{"compound": "LaCuGeH", "space_group": "P3̄m1", "method": "r²SCAN", "average volume per atom [Å³/atom]": 16.9}
{"compound": "HfBeGa", "space_group": "P63/mmc", "method": "r²SCAN", "shear modulus [GPa]": 101.3, "Young's modulus of elasticity [GPa]": 243}
{"compound": "La2Fe2Si2C", "space_group": "C2/m", "method": "r²SCAN", "calculated band gap Eg [eV]": 0.00}
{"compound": "beta1-trinickel silicide", "system": "[111] axis strained uniaxially by -1.6%", "method": "GFN1-xTB (tight binding)", "remark": "without LO-TO splitting", "ω_max(Γ) [cm-1]": 163}